Computed values

a learned potential run on amorphous Al2O3/Y2O3-doped SiO2 (10.6 mol% Al2O3 and 7.1 mol% Y2O3) finished: volumetric mass density = 2.618 g/cm^3, number density of atoms = 69.365 atoms/nm³, mean cation co-ordination number = 4.305
r2SCAN+rVV10 run on amorphous Sn72Ge19In9 oxide (remark: a learned potential made the glass) finished: volumetric mass density = 6.188 g/cm^3, Young's modulus = 112.241 GPa, mean number of nearest neighbours around a cation = 5.686, average bond distance = 2.039 Å, formation energy per atom (E_form) = -1.727 eV atom⁻¹
r2SCAN+rVV10 run on amorphous Al2O3-HfO2 (49.6 mol% HfO2, balance Al2O3) (remark: a learned potential made the glass) finished: density d = 5.68 g/cm^3
HSE06 run on CsLaTl2I6 (space group #146) finished: ρ_calc = 4.454 g/cm^3, mean nearest-neighbour distance = 3.311 Å, unit-cell parameter a = 8.886 Å, c = 23.59 Å, average distance from the Cs site to its 6 nearest neighbors = 3.889 Å
r2SCAN+rVV10 run on 2H-SnS2 (space group P-3m1) finished: ρ_calc = 4.39 g/cm^3, E_hull (compound itself excluded from the hull) = -86 meV atom⁻¹, cohesive energy per atom = 3.73 eV atom⁻¹; vs experimental value: density = 4.5 g/cm³ (berndtite, synthetic), cohesive energy = 3.49 eV per atom (heats of formation)
r2SCAN+D3(BJ) run on I2BrF (space group #12) finished: ρ_calc = 4.320 g/cm^3, mean nearest-neighbour distance = 2.362 Å, unit-cell parameter a = 17.00 Å, b = 7.266 Å, c = 4.540 Å, conventional unit cell angle β = 104.7 deg
r2SCAN+rVV10 run on WHfS2Se2 (space group #156) finished: ρ_calc = 7.454 g/cm^3, mean nearest-neighbour distance = 2.540 Å, unit-cell parameter a = 3.498 Å, c = 12.28 Å, average distance from the Hf site to its 6 nearest neighbors = 2.513 Å
r2SCAN run on LiAg3Sc4S8 (space group #166) finished: ρ_calc = 4.17 g/cm^3, E_hull (compound itself excluded from the hull) = 28 meV atom⁻¹, cohesive energy per atom = 4.67 eV atom⁻¹
r2SCAN run on Sc2TeSe2 (space group #12) finished: ρ_calc = 4.73 g/cm^3, E_hull (compound itself excluded from the hull) = 17 meV atom⁻¹, cohesive energy per atom = 4.85 eV atom⁻¹
r2SCAN+U run on MnFeVO5 (space group Pnma) finished: ρ_calc = 3.82 g/cm^3, E_hull (compound itself excluded from the hull) = 53 meV atom⁻¹
r2SCAN run on La2Rh4GaAs3 (space group #115) finished: ρ_calc = 8.82 g/cm^3
r2SCAN run on AlVBO4 (space group #74) finished: ρ_calc = 4.50 g/cm^3, E_hull (compound itself excluded from the hull) = 273 meV atom⁻¹, cohesive energy per atom = 6.22 eV atom⁻¹